DFT results

Co4TaTi3 [R-3m]; BEEF-vdW; conventional cell volume (hexagonal axes, Z = 3) 322.6 Å³; volume per atom 13.44 Å³